Calculated properties

* Gd$_{3}$TaO$_{7}$ (P-1, #2): r²SCAN C$_{11}$ 284 GPa, C$_{12}$ 112 GPa, C$_{13}$ 119 GPa, C$_{22}$ 245 GPa, C$_{23}$ 99.8 GPa, C$_{33}$ 301 GPa
* ScGe2 (Cmcm): r²SCAN C$_{11}$ 162 GPa, C$_{12}$ 57.8 GPa, C$_{13}$ 61.9 GPa, C$_{22}$ 109 GPa, C$_{23}$ 47.1 GPa, C$_{33}$ 193 GPa
* HfTe$_{4}$Cl$_{6}$ (P-1, #2): r2SCAN+rVV10 C$_{44}$ 11.5 GPa, C$_{55}$ 13.1 GPa, C$_{66}$ 7.0 GPa, C$_{14}$ -1.1 GPa, C$_{15}$ 5.9 GPa, C$_{16}$ -1.2 GPa
* Cs2K4Fe2O5 (C2/m): r2SCAN+U C$_{11}$ 63.7 GPa, C$_{12}$ 26.1 GPa, C$_{13}$ 31.2 GPa, C$_{22}$ 50.1 GPa, C$_{23}$ 26.2 GPa, C$_{33}$ 55.7 GPa